DFT results

r2SCAN+rVV10 gives InReO4F2 in P-1 a magnetization M of 0.0 Bohr magnetons per atom. r2SCAN predicts that La5ThIn2 in P4/mmm has a magnetization M of 0.0 Bohr magnetons per atom. PBE predicts that Lu3Os7B2 in R-3m has a magnetization M of 0.0 Bohr magnetons per atom. r2SCAN+rVV10 predicts that Mn3WO6 in R3 has a magnetization M of 0.5 Bohr magnetons per atom.